Computed values

According to r²SCAN, Ba₃ZnSb₂O₉ [P3̄m1] (remark: without LO-TO splitting) has a highest Γ-point phonon frequency of 726 cm-1. At the PBEsol + SOC level, Ir₂ZnAl [P4/mmm] shows a room-temperature resistivity of 4.4 μΩ·cm. According to r²SCAN, wurtzite CdO has a single-crystal elastic constant C11 of 142 GPa, a single-crystal elastic constant C12 of 111 GPa, a single-crystal elastic constant C13 of 93.9 GPa, a single-crystal elastic constant C33 of 91.9 GPa and a single-crystal elastic constant C44 of 19.5 GPa. According to linear response in PBEsol, V₂RuN [P6₃/mmc] has an EPC constant λ of 0.45. At the r²SCAN level, YScTi2V2Ir4 [C222] (-3% biaxial strain in the (001) plane) shows a DOS within ~0.2 eV of EF of 0.605 states/eV per atom, an E(ε) − E(0) of 25.93 meV/atom and a mean biaxial stress (tension positive) of -7.844 GPa. At the HSE level, NiMn₂I₆ [C2/m] shows a maximum absolute site-projected moment within Mn spheres of 4.61 μ_B and a maximum absolute site-projected moment within Ni spheres of 1.56 μ_B. According to BEEF-vdW, ZrRhAg₂ [I4/mmm] has a DOS within ~0.2 eV of EF of 0.301 states/eV per atom and a Fermi velocity averaged over the Fermi surface of 5.622 10⁵ m/s. According to r²SCAN, TiPd2 [Immm] has an unscreened Drude plasma frequency ħω_p of 4.38 eV, a minimum principal-axis bare plasma energy ħω_p,min of 3.73 eV, an energy of the lowest plasmon mode of 10.12 eV, a solar absorptance of an opaque sample of 47 %, a VLT (10 nm film) of 19 % and a hyperbolic bandwidth of 0.00 eV. At the r²SCAN level, La₄CoIr [Cmmm] shows a reflectivity for light of wavelength 450 nm of 46 %, a reflectivity for light of wavelength 550 nm of 54 %, a reflectivity for light of wavelength 633 nm of 61 % and a reflectivity for light of wavelength 650 nm of 62 %. According to r²SCAN + SOC, electrons in Ga2TiO5 [P21] has a maximum PF/τ at 300 K of 5.6 ×10¹⁰ W/(m K² s), a maximum PF/τ at 600 K of 8.9 ×10¹⁰ W/(m K² s) and a maximum PF/τ at 900 K of 9.7 ×10¹⁰ W/(m K² s). At the r²SCAN+rVV10 level, Na₂NbI₆ [R3̄] shows an effective density of states in the valence band at 300 K of 6.8e+19 cm⁻³, an energy separation to the next valence band of the same spin of 0.96 eV and an energy distance to the opposite-spin VBM of 0.86 eV. At the r²SCAN + SOC level, orthorhombic CuS [Cmcm] (remark: The undoped crystal's own electrons and holes change the coefficient by 10 μV/K or more up to 10²¹ per cm³ at 300 K, up to 10²¹ at 600 K and up to 10²¹ at 900 K, and the second set's often at heavier doping and lower temperature too. Those values hang on the overlap, and on giving electrons and holes the same relaxation time. r2SCAN can close a real gap. HSE06 gives these bands no gap) shows an undoped Seebeck coefficient at 300 K in the density-of-states scattering model of 2 μV/K and an undoped Seebeck coefficient at 900 K in the density-of-states scattering model of 5 μV/K. At the revTPSS level, Mn2FeGa [F-43m] (-2% biaxial strain in the (001) plane) shows a DOS within ~0.2 eV of EF of 1.056 states/eV per atom, a Fermi velocity averaged over the Fermi surface of 1.580 10⁵ m/s, a spin polarization near the Fermi level of 12.76 % and a max. atomic spin moment ms of 2.903 μ_B. According to r²SCAN, Nb₅Ga₂Al [I4/mcm] has a lightness (L*) of 77, an a* value of 0.00, a b* of 2 and a CIELAB chroma C* of 2. According to r²SCAN, Ta₃GaSi [Cmmm] has an optical absorption per unit volume of a small spherical particle in water between 400 and 700 nm of 13 μm²/μm³ and an optical absorption per unit volume of a small spherical particle in water between 700 and 1350 nm of 4.9 μm²/μm³. According to r²SCAN, AgReF₆ [R3̄] has a magnitude of the Re spin magnetic moment with spin-orbit coupling of 0.89 μ_B and a total ms (with SOC) of 1.93 μB per formula unit.